NbW (space group Amm2) was studied in DFT-r2SCAN, where its unit cell volume equals 201.5 Å³, its number of formula units Z equals 6 and its volume per atom equals 16.80 Å³.
IrC (space group P6_3/mmc, no. 194) was studied in DFT-HSE06, where its unit cell volume equals 39.60 Å³ and its number of formula units Z equals 2.